Calculated properties

Formula	Symmetry	System	Method	Remark	Result	expt.
Ru(0001) coating on corundum-structured Al2O3(11−20)	-	-	r2SCAN+rVV10	this method failed a lab check: a work of adhesion's change between two substrates	interfacial work of separation 1.74 J/m2; work of adhesion (limited to the metal's work of cohesion) 1.74 J/m2; Young–Dupré contact angle 118 deg	-
V2AuGa	P4/mmm	-	r2SCAN	-	interband ε2 at 3 eV 20; interband ε2 at 5 eV 9.1	-
CsCuSe	Cmcm	-	HISS+SOC	-	calculated band gap Eg 3.04 eV	-
DyNbO4	I4_1/a	interstitial dysprosium, in the growth that favours it most	r2SCAN with HSE06 band edges	-	energy of formation for net charge +3 with the electron chemical potential at the VBM -5.62 eV; energy of formation for net charge +2 with the electron chemical potential at the VBM -2.26 eV	-
SnB2O3F2	P31m	Sb on Sn's site	r2SCAN+rVV10 with HSE06 band edges	further charges may be stable	zero-phonon line for hole capture in charge state 0 3.51 eV; E_rel (h⁺ capture at q = 0) 1.55 eV; mean energy of the phonons coupled to hole capture by a centre of charge 0 61 meV; lower bound on the Huang–Rhys factor S for hole capture in charge state 0 25.3; classical barrier ΔEb for non-radiative hole capture in the 0 charge state 0.62 eV; emission peak energy for radiative hole capture in charge state 0 1.96 eV	-
Pt2PbGe2	P6_3/mmc	-	HSE06	-	density of states N(E) averaged over approximately EF ± 0.2 eV 0.296 states/eV per atom	-
MgZnCdHgSe4	I-4	-	PBEsol	-	atomic volume 26.2 Å3/atom	-
NbRuCoGa	F-43m	-	LAK	-	density of states N(E) averaged over approximately EF ± 0.2 eV 0.398 states/eV per atom; ⟨vF⟩ 3.538 10⁵ m/s; spin polarisation in the vicinity of the Fermi level 90.77 %; largest local magnetic moment (spin contribution) 1.437 μ_B	-
MgTi2V	P4/mmm	-	r2SCAN+SOC	-	spin part of the magnetisation 0.19 T	-
C	Fd-3m	Be on C's site next to Si on C's site	HSE06	-	net spin moment at charge 0 0 μ_B; net spin moment at charge -1 1 μ_B; net spin moment at charge -2 0 μ_B	-
In3AlP2Bi2	P1	-	rSCAN	-	density of states N(E) averaged over approximately EF ± 0.4 eV 0.067 states/eV per atom	-
ZrCrAl6	P4/mmm	-	r2SCAN	metallic, and in good metals electrons carry most of the heat	K/G 1.17; longitudinal wave velocity 7.55 km s⁻¹; sound velocity vT (shear mode) 4.77 km s⁻¹; Debye-averaged speed of sound 5.25 km s⁻¹; Debye temp. 619 K; lower limit of lattice thermal conductivity 1.5 W m-1 K-1	-
C11H9CuN2O6P	P-1	-	r2SCAN+rVV10	-	first-neighbor distance r(H–O) 1.00 angstrom; first-neighbor distance r(H–C) 1.08 angstrom; first-neighbor distance r(C–O) 1.25 angstrom; first-neighbor distance r(N–C) 1.33 angstrom; closest C–C contact distance 1.38 angstrom; first-neighbor distance r(P–O) 1.51 angstrom	-
Al2SbBi	I-42d	-	PET-OMAD-S (machine-learned potential)	-	atomic volume 30.5 Å3/atom	-
IrPtCu	P4/nmm	-	MACE-MPA-0 (machine-learned potential)	-	formation energy per atom -0.04 eV per atom	-
Lu3Ru2Pd	P4/mmm	-	r2SCAN	-	width of the hyperbolic region 0.00 eV; interband ε2 averaged over 800–2500 nm 30	-
BaSrHf2O6	Imm2	-	HSE06+BSE	-	electron–hole binding energy of the lowest direct excitonic state 0.505 eV; index of refraction n at a wavelength of 589 nm accounting for electron-hole attraction 2.155	-
TiTc4Al	Cmmm	-	r2SCAN	-	unscreened Drude plasma frequency ħω_p 3.43 eV; lowest principal unscreened plasma frequency 3.27 eV; solar-weighted absorptance of an optically thick sample 41 %; luminous transmittance of a 10 nm thick film 10 %; width of the hyperbolic region 0.00 eV; interband ε2 averaged over 800–2500 nm 35	-
LiNbO2	P63/mmc	-	r2SCAN	-	energy above hull (E_hull) 0.0 meV per atom; atomization energy per atom 6.03 eV per atom; D_calc 5.75 g/cc	-
Rb5AuBr4	I4/mmm	-	HSE06	-	calculated minimum direct band gap 3.44 eV; calculated band gap with SOC 3.39 eV; calculated min. direct gap (incl. SOC) 3.39 eV	-
LiDy2CuO2Se2	P-4m2	-	r2SCAN shifted to the HSE06 gap	-	static refractive index n(0) 2.43; optical permittivity ε_opt 5.90; index of refraction at 589 nm 2.56; long-wavelength birefringence 0.095; optical birefringence at 589 nm 0.128; constringence 14	-
Ba3AlSn2O9	P-3m1	-	HSE06	-	calculated band gap Eg 0.00 eV	-
Y3Pd2In2	Cmmm	-	r2SCAN	-	second-order elastic constant C44 30.6 GPa; second-order elastic constant C55 55.4 GPa; second-order elastic constant C66 45.3 GPa	-
Sc4Rh5Ga	P4/mmm	-	r2SCAN	-	CIELAB lightness L* 73; a* coordinate in CIELAB color space 3; b* value 14; CIE 1976 a,b chroma 15	-
gamma-CuI	F-43m	(110) surface, 12.6 Å film	PET-MAD-S 1.6 (machine-learned potential)	-	surface energy σ 0.15 J/m2	-
Rb2NaTlBr4	P2/m	-	r2SCAN+rVV10	-	energy above hull (E_hull) 38 meV per atom; atomization energy per atom 3.03 eV per atom; D_calc 4.20 g/cc; formation energy per atom including spin-orbit coupling -1.620 eV per atom	-
Sr3WN4	Pmn2_1	carbon-on-nitrogen substitution, site 4b at 0.2 0.69 0.55	HSE06	further charges may be stable	E(2+/3+) - E_VBM 0.66 eV; E_CBM - E(2+/3+) 2.47 eV; E(0/2+) - E_VBM 0.76 eV; E_CBM - E(0/2+) 2.37 eV; E(-/0) - E_VBM 1.55 eV; E_CBM - E(-/0) 1.58 eV	-
Sr3ZnPtO6	R-3c	oxygen-site vacancy	r2SCAN with HSE06 band edges	further charges may be stable	E_ZPL (electron capture, initial charge +1) 3.05 eV; reorganization energy for electron capture by the q = +1 defect 0.97 eV; mean energy of the phonons coupled to electron capture by a center of charge +1 46 meV; lower limit of the Huang-Rhys parameter for electron capture at q = +1 21.3; classical activation energy for non-radiative electron capture by a centre of charge +1 1.11 eV; emission peak energy for radiative electron capture in charge state +1 2.08 eV	-
MnSO3·3H2O	P21/c	-	r2SCAN+U+rVV10	-	energy above hull (E_hull) 28 meV per atom; D_calc 2.51 g/cc	MnSO3(H2O)3 (Pnma): density = 2.4 g/cm³ (single crystal)
NaCu2Te2	P-3m1	-	optB86b-vdW	-	D_calc 5.74 g/cc; decomposition energy (negative if stable) 16 meV per atom; DOS(EF) 0.55 per eV per atom	-
ScNiSn	Pnma	-	r2SCAN	-	work of adhesion Wad on Cu(111) (r2SCAN) 2.06 J/m2; r2SCAN interface energy with Cu(111) 0.74 J/m2; wetting ratio Wad/2γ with Cu(111) (r²SCAN) 0.655	-
Sr2Rh5Ga4	Fmmm	-	r2SCAN	-	ħω_p 2.93 eV; vF,rms 3.57 ×10⁵ m/s; bulk resistivity × electron mean free path 22.8 ×10⁻¹⁶ Ω m²; lowest plasma frequency ωp 2.10 eV; Drude plasma energy (maximum over directions) 3.80 eV; ρλ product along the best axis 15.0 ×10⁻¹⁶ Ω m²	-